First-principles data

* Cs6NbP4 (cesium niobium phosphide) [P63mc, no. 186]: r²SCAN+rVV10 volume of the conventional unit cell (Z = 2) 876.5 Å³
* ScInGa2N4 (scandium indium gallium nitride) [I-4, no. 82]: PET-MAD-S 1.6 (machine-learned potential) unit-cell volume 209.5 Å³, number of formula units Z 2, volume per atom 13.09 Å³